Simulation summary

Calculations on Mg replacing Ga (MgGa) in hexagonal Ga2S3 (Wyckoff position 6a at (0.01, 0.33, 0), chemical potentials most favourable to the defect) with r2SCAN with HSE06 band edges yield a defect formation energy of the +1 charge state for EF at the valence band edge of 0.72 eV, a defect formation energy of the 0 charge state for EF at the valence band edge of 1.03 eV and a defect formation energy of the -1 charge state for EF at the valence band edge of 1.87 eV.
With r2SCAN with HSE06 band edges, we obtain for Cl on O's site in scheelite-type BaMoO4 (I41/a) (in the growth that favours it most) a defect formation energy of the +1 charge state for EF at the valence band edge of -1.68 eV, a defect formation energy of the 0 charge state for EF at the valence band edge of 1.95 eV and a defect formation energy of the -1 charge state for EF at the valence band edge of 7.71 eV.
With r2SCAN+rVV10 with HSE06 band edges, we obtain for a Mg antisite on the Hg site (MgHg) in MgHg3S4 (P-43m) (in the growth limit that most favours this defect) a defect formation energy of the +2 charge state for EF at the valence band edge of 0.20 eV and a defect formation energy of the 0 charge state for EF at the valence band edge of -0.01 eV.
With r2SCAN with HSE06 band edges, we obtain for an O vacancy (VO) in 2H-CuAlO2 (in the growth limit that most favours this defect) (remark: further charges may be stable) a defect formation energy of the +2 charge state for EF at the valence band edge of 2.72 eV, a defect formation energy of the +1 charge state for EF at the valence band edge of 3.25 eV and a defect formation energy of the 0 charge state for EF at the valence band edge of 4.34 eV.
Calculations on Se replacing S (SeS) in r-BS (R-3m) (in the growth limit that most favours this defect) with r2SCAN+rVV10 with HSE06 band edges yield a defect formation energy of the 0 charge state for EF at the valence band edge of 0.08 eV.
With r2SCAN+rVV10 with HSE06 band edges, we obtain for a S vacancy (VS) in BiInTeS2 (P21/m) (Wyckoff site 2e at 0.9, 0.25, 0.57, growth conditions giving the lowest defect formation energy) (remark: further charges may be stable) a defect formation energy of the +2 charge state for EF at the valence band edge of -1.40 eV and a defect formation energy of the 0 charge state for EF at the valence band edge of 0.89 eV.
With r2SCAN with HSE06 band edges, we obtain for Al replacing Sn (AlSn) in BiSnSbO6 (P312) (in the growth limit that most favours this defect) (remark: further charges may be stable) a defect formation energy of the +1 charge state for EF at the valence band edge of 2.38 eV, a defect formation energy of the 0 charge state for EF at the valence band edge of 1.44 eV and a defect formation energy of the -1 charge state for EF at the valence band edge of 1.70 eV.
With r2SCAN+rVV10 with HSE06 band edges, we obtain for a Dy substitutional on Cu in orthorhombic Rb2CuTaSe4 (Fddd) (in the growth that favours it most) a defect formation energy of the +1 charge state for EF at the valence band edge of 2.37 eV, a defect formation energy of the 0 charge state for EF at the valence band edge of 3.58 eV, a defect formation energy of the -1 charge state for EF at the valence band edge of 6.05 eV and a defect formation energy of the -2 charge state for EF at the valence band edge of 9.35 eV.
With r2SCAN+rVV10 with HSE06 band edges, we obtain for S replacing O (SO) in C16H12N2O8 (P-1) (2i, frac. coords. 0.25 0.5 0.7, atomic μ fixed by the host's decomposition phases) a defect formation energy of the +1 charge state for EF at the valence band edge of -0.32 eV, a defect formation energy of the 0 charge state for EF at the valence band edge of -0.04 eV and a defect formation energy of the -1 charge state for EF at the valence band edge of 3.33 eV.
Calculations on Sb replacing Ge (SbGe) in Sr5Ge2N6 (C2/c) (equilibrated with the crystal's decomposition phases) with r2SCAN with HSE06 band edges (remark: further charges may be stable) yield a defect formation energy of the +1 charge state for EF at the valence band edge of 1.79 eV and a defect formation energy of the -1 charge state for EF at the valence band edge of 5.94 eV.
With r2SCAN+rVV10 with HSE06 band edges, we obtain for a Sn vacancy (VSn) in MgSnAsP (I212121) (in the growth limit that most favours this defect) (remark: further charges may be stable) a defect formation energy of the -4 charge state for EF at the valence band edge of 9.77 eV.
Calculations on P on Ta's site in B-Ta2O5 (C2/c) (in the growth that favours it most) with r2SCAN with HSE06 band edges yield a defect formation energy of the +2 charge state for EF at the valence band edge of 0.56 eV, a defect formation energy of the -1 charge state for EF at the valence band edge of 7.07 eV and a defect formation energy of the -2 charge state for EF at the valence band edge of 10.76 eV.